Crystal	Symmetry	Theory	Result
NiMnS2	R3m	DFT-r2SCAN	volume of the conventional unit cell (hexagonal axes) 223.4 Å³; number of atoms in the cell 12
Hf4Ta3	P6/mmm	DFT-r2SCAN	volume of the conventional unit cell (7 atoms) 143.4 Å³
tungsten molybdenum nitride (WMo2N6)	I4_1/amd, no. 141	DFT-r2SCAN	volume of the conventional unit cell (36 atoms) 915.8 Å³
HfAuSn	F-43m	vdW-DF3-opt1	volume of the conventional unit cell 267.0 Å³; number of formula units Z 4; volume per atom 22.25 Å³
face-centered cubic gold	-	rSCAN	volume of the conventional unit cell (4 atoms) 70.17 Å³
TaSnS3Se	P3m1, no. 156	PBE+D3(BJ)	volume of the conventional unit cell 128.3 Å³; number of formula units Z 1; volume per atom 21.38 Å³
NdFeSi	P4/nmm	DFT-r2SCAN	volume of the conventional unit cell 117.8 Å³; number of atoms in the cell 6
potassium uranate	Cmmm, no. 65	SevenNet-l3i5 (machine-learned potential)	volume of the conventional unit cell 304.6 Å³; number of atoms in the cell 14; volume per atom 21.76 Å³
vanadium silicide (V17Si40)	C2, no. 5	DFT-r2SCAN	volume of the conventional unit cell (114 atoms) 1491 Å³
Ni2WO5	P-1	r²SCAN+U	volume of the conventional unit cell (Z = 4) 348.2 Å³
TaNb3Se2	P4mm	HSE06+D3(BJ)	volume of the conventional unit cell 103.2 Å³; number of formula units Z 1
intermetallic ScAu4Sn	F-43m, no. 216	DFT-HSE06	volume of the conventional unit cell 477.4 Å³; number of formula units Z 4; volume per atom 19.89 Å³
CdZnSeTe	R3m, no. 160	DFT (LDA)	volume of the conventional unit cell (hexagonal axes) 328.9 Å³; number of formula units Z 3; volume per atom 27.41 Å³
Dy4OsIn	F-43m	DFT-r2SCAN	volume of the conventional unit cell (Z = 16) 2505 Å³; volume per atom 26.09 Å³
Mg2La3Ag	P4/mmm	DFT-PBEsol	volume of the conventional unit cell (Z = 1) 171.6 Å³
lanthanum germanide (La5Ge3)	P6_3/mcm, no. 193	SCAN	volume of the conventional unit cell (16 atoms) 484.2 Å³
intermetallic BaSrHg10	P6/mmm, no. 191	PET-OMAD-S (machine-learned potential)	volume of the conventional unit cell 319.7 Å³; number of formula units Z 1
lanthanum zinc germanide (La3Zn3Ge2)	Cmcm, no. 63	DFT-r2SCAN	volume of the conventional unit cell 789.8 Å³; number of atoms in the cell 32
potassium silver fluoride (K2AgF3)	P-3m1, no. 164	DFT-PBEsol	volume of the conventional unit cell 102.4 Å³; number of formula units Z 1; volume per atom 17.07 Å³
calcium peroxide	C2/c, no. 15	DFT (LDA)	volume of the conventional unit cell 141.5 Å³; number of formula units Z 4; volume per atom 11.79 Å³
zinc indium telluride	I-4, no. 82	PBE+D3	volume of the conventional unit cell (Z = 2) 460.9 Å³
cobalt monophosphide	P6_3/mmc, no. 194	AM05	volume of the conventional unit cell (4 atoms) 46.27 Å³
ordered Rb0.5K0.5P3	P4/nbm, no. 125	DFT-PBEsol	volume of the conventional unit cell (16 atoms) 485.8 Å³; volume per atom 30.36 Å³
MnFe14Ga	Cmmm	DFT-r2SCAN	volume of the conventional unit cell (Z = 2) 382.7 Å³